DFT results

* LiSr₃IrO₆ [C2/c]: r2SCAN (remark: without LO-TO splitting) highest Γ-point phonon frequency 689 1/cm
* BiO₂ (001) (C2/c)/CaO₂ (001) (I4/mmm) junction, fit 2: r²SCAN+rVV10 work per unit area to separate the interface into two free surfaces 0.671 J m⁻², shortest film–substrate distance 2.23 Å, interfacial dipole 0.730 eV
* MgZnO₂ [Pmc2₁], V_O⁰ defect, 2b site (0.5, 0.33, 0.11), under O-rich conditions: r2SCAN defect formation enthalpy ΔHf 5.14 eV
* CoTaTe₃ [P2₁/m]: r²SCAN+rVV10 average Bader charge of Co 0.08 e, average Bader charge of Ta 1.38 e, average Bader charge of Te -0.49 e
* Sr₃ScSn₂O₉ [P3̄m1]: r2SCAN EFG tensor eigenvalue Vzz for Sc -0.07 ×10²¹ V/m², Sc quadrupolar asymmetry parameter ηQ 0.00, size of the Sc NMR quadrupolar coupling CQ 0.348 MHz, highest nuclear quadrupole resonance frequency of scandium 0.075 MHz, EFG tensor eigenvalue Vzz for Sn 0.48 ×10²¹ V/m², Sn quadrupolar asymmetry parameter ηQ 0.00
* GeO₂ (101) (P4₂/mnm)/BN (0001) (P6₃/mmc) heterostructure: r²SCAN+rVV10 with HSE06 band edges Ev(GeO₂) - Ev(BN) -2.16 eV, Ec(GeO₂) - Ec(BN) -3.92 eV
* LuPd (110) (Pm3̄m)/Ca₃WO₆ (101̄) (P2₁/c) junction: r²SCAN+rVV10 shortest film–substrate distance 2.02 Å, interfacial dipole 0.48 eV
* molybdenite (molybdenum disulfide) [P6₃/mmc], C_S–W_Mo complex: r2SCAN (0/-1) charge transition level above the VBM 0.38 eV
* NaMg₂AlTe₄ [I4̄2m]: r2SCAN CBM effective mass 0.21 m_e
* Ba2ZnBi2 [Ibam]: r²SCAN+rVV10 E_f -0.94 eV per atom
* DyNi₂B₂(101) [C2/c], top layer NiB, then Dy: r2SCAN shift of the outer B atoms toward the vacuum, relative to the slab midplane -0.06 Å, shift of the outer Ni atoms toward the vacuum, relative to the slab midplane -0.09 Å
* C₁₂H₂₂N₁₀O₈ [P1̄]: r²SCAN+rVV10 shifted to the HSE06 gap threshold energy for direct absorption of 1 per micrometer 3.30 eV, theoretical excess of the optical onset over the energy gap 0.33 eV, threshold energy for direct absorption of 10 per micrometer 3.50 eV, direct absorption coefficient at 589 nm 0.00 per μm, maximum theoretical PV efficiency for a 0.5-micrometer-thick absorber (direct absorption only) 2.0 %
* Hf₃GaN [Cmcm]: r2SCAN E_f -1.13 eV per atom
* Sr7CaRh2O12 [R32]: r2SCAN bulk modulus 108 GPa
* RaZn₇Sc₁₆O₃₂ [P4̄3m], compare: mixture: PBEsol volume calculated with the PBEsol functional 12.15 Å³ per atom, formation energy calculated with the PBEsol functional -3.005 eV per atom
* ThSe3 [P21/m]: r²SCAN+rVV10 average vibrational frequency of the thorium atoms 105 1/cm, average vibrational frequency of the selenium atoms 138 1/cm
* Li2MnS3 [C2/m]: r2SCAN Mn–S nearest-neighbor distance 2.34 Å, Li–S nearest-neighbor distance 2.46 Å
* GaPoCl [Pnnm]: r²SCAN+rVV10 layer height h from lowest to highest nucleus 5.16 Å, stacking period per layer in the parent crystal 7.16 Å, shortest interatomic distance between layers 3.53 Å
* La₂Pt₂Al [C2/c]: r2SCAN (remark: metallic, and in good metals electrons carry most of the heat) bulk modulus divided by modulus of rigidity 3.05, longitudinal elastic wave velocity (vl) 3.72 km s⁻¹, transverse elastic wave velocity vt 1.78 km s⁻¹, average sound speed v_avg 2.00 km s⁻¹, ΘD 209 K, theoretical minimum κL 0.50 W/(m K)
* Cr₂(OH)₃Cl₃ [Cm]: r²SCAN+U mean atomic volume 14.1 Å³ per atom
* AlBN₂ [Pm], [100] axis strained uniaxially by +2%: r²SCAN+rVV10 lowest ω_opt(Γ) (< 0 if imaginary) 287.2 1/cm
* Er₂Al(201) [Pnma]: r2SCAN specific surface energy 1.32 J m⁻²
* CsTaS₃ [Pnma]: r²SCAN + SOC energy separation of the spin-split valence bands 0.00 meV, valence-band spin-splitting coefficient α 0.00 eV Å, conduction-band spin splitting 0.00 meV, conduction-band spin-splitting constant α 0.00 eV Å
* HSbS₂ [C2/m], under biaxial strain of +1.6% in the (010) plane: HSE06+D3(BJ) theoretical direct band gap 2.183 eV, energy relative to the unstrained structure 1.590 meV per atom, average in-plane stress (tensile positive) 0.747 GPa